DFT results

hexagonal Ti3Ir2Ge3 [P-62m] / r²SCAN / ε′(633 nm) 14 / dielectric loss factor ε″ at 633 nm wavelength 27
monoclinic C8H20CdI4N2 [P2/c] / r2SCAN+rVV10 / 2p-projected electron count per C site in the occupied bands 3.0 / band center ε_2p − E_VBM of occupied C states -6.00 eV / 5p-projected electron count per I site in the occupied bands 5.7 / band center ε_5p − E_VBM of occupied I states -0.80 eV